Calculated properties

With r2SCAN, we obtain for Al3 Fe1 In2 Y3 in P-62m, no. 189 a quadrupole coupling size (In) of 247 MHz, a highest NQR line (In) of 41.1 MHz, a field gradient Vzz (Al) of -1.56 ×10²¹ V/m², a field gradient's asymmetry (Al) of 0.16, a quadrupole coupling size (Al) of 5.54 MHz and a highest NQR line (Al) of 1.65 MHz.